Computed values

Q: What does PET-MAD-S 1.6 (machine-learned potential) give for Sn3MoS8 (space group R-3m)?
A: The unit-cell volume (hexagonal axes) is 850.5 Å³ and the number of formula units Z is 3.

Task: estimate the SevenNet-0 (machine-learned potential) result for ordered Hf0.5Zr0.5O2 (space group Pban).
Answer: cell volume V (12 atoms) 138.0 Å³ and volume per atom 11.50 Å³

Q: What does DFT-PBE give for MnCr2B (space group Pnma)?
A: The unit cell volume is 160.0 Å³ and the number of atoms in the cell is 16.

Q: What does HSEsol give for Be4HgTe5 (space group P21)?
A: The conventional cell volume is 476.8 Å³ and the number of formula units Z is 2.

Q: What does MACE-MPA-0 (machine-learned potential) give for Ta2LuAlO8 (space group P2)?
A: The volume of the conventional unit cell is 138.6 Å³, the number of formula units Z is 1 and the volume per atom is 11.55 Å³.

Task: estimate the rev-vdW-DF2 result for SnGeBi4Se8 (space group Cm).
Answer: conventional cell volume (28 atoms) 785.2 Å³

Task: estimate the DFT-HSE06 result for ThCr2Si2-type Co2SrSi2 (space group I4/mmm).
Answer: unit-cell volume (10 atoms) 162.8 Å³

Task: estimate the DFT-PBE result for NiGe (space group Pmmn).
Answer: unit-cell volume 53.46 Å³ and number of atoms in the cell 4

Task: estimate the DFT-r2SCAN result for Mo2CaBaN2 (space group P-4m2).
Answer: cell volume 114.3 Å³ and number of formula units Z 1

Q: What does DFT-r2SCAN give for AlCu2Ba (space group P63/mmc)?
A: The cell volume V is 183.7 Å³ and the number of atoms in the cell is 8.

Task: estimate the r²SCAN+U+rVV10 result for CaInO(AsO4) (space group P21/c).
Answer: cell volume V 405.4 Å³, number of atoms in the cell 32 and volume per atom 12.67 Å³

Q: What does r²SCAN+D3(BJ) give for SnNbZr2S8 (space group P2/m)?
A: The volume of the conventional unit cell (12 atoms) is 263.7 Å³.

Task: estimate the DFT-PBEsol result for YAlO3 (space group Imma).
Answer: unit cell volume (Z = 4) 201.5 Å³

Q: What does DFT-PBEsol give for NbTaC (space group P3m1)?
A: The unit cell volume is 41.10 Å³ and the number of atoms in the cell is 3.

Task: estimate the PBEsol+D3(BJ) result for HgTe (space group F-43m).
Answer: cell volume V (Z = 4) 265.7 Å³

Task: estimate the DFT-r2SCAN result for MgLi4N3H3 (space group Imm2).
Answer: conventional cell volume 182.4 Å³, number of atoms in the cell 22 and volume per atom 8.290 Å³